Calculated properties

Dy5Ge3C in P63/mcm was studied in DFT (r2SCAN), where its hull distance equals 29 meV/atom, its electronic density of states at the Fermi level N(EF) equals 0.73 per eV per atom, its band-structure Sommerfeld coefficient γ_band equals 15.48 mJ/(mol K²) and its density equals 8.62 g/cc.
Sc3HfAl8 in R3m was studied in DFT (r2SCAN), where its hull distance equals 2 meV/atom, its cohesive energy equals 4.46 eV atom⁻¹, its electronic density of states at the Fermi level N(EF) equals 0.39 per eV per atom, its band-structure Sommerfeld coefficient γ_band equals 11.0 mJ/(mol K²), its density equals 4.13 g/cc and its formation energy with SOC equals -0.523 eV atom⁻¹.
L10 FePt in P4/mmm was studied in DFT (r2SCAN), where its Cp(300 K) equals 49.6 J/(mol K), its specific heat (300 K) equals 0.198 kJ/(kg K) and its electronic heat capacity equals 0.8 J/(mol K).
Within DFT (r2SCAN), RbKBiO3 (rubidium potassium bismuth oxide) in C2/c is found to have a hull distance of 94 meV/atom, a cohesive energy of 3.41 eV atom⁻¹, an electronic density of states at the Fermi level N(EF) of 0.17 per eV per atom, a band-structure Sommerfeld coefficient γ_band of 2.40 mJ/(mol K²), a density of 5.04 g/cc and a formation energy with SOC of -1.272 eV atom⁻¹.